Simulation summary

| Crystal | Symmetry | Method | Result |
|---|---|---|---|
| HgCdAsBr | Pmma | HSE | calculated 1L band gap 2.35 eV |
| triclinic Co(C$_{2}$H$_{8}$N$_{2}$)(C$_{2}$O$_{4}$) | P-1 | HSE | calculated 1L band gap 4.23 eV |
| rhombohedral InSbO$_{3}$ | R-3 | r2SCAN+rVV10 | calculated 1L band gap 3.81 eV; calculated minimum direct band gap of the monolayer 4.03 eV; calculated E$_{g}$ (monolayer, with SOC) 3.78 eV |
| tetragonal zinc chloride | P4$_{2}$/nmc | HSE | calculated 1L band gap 5.96 eV |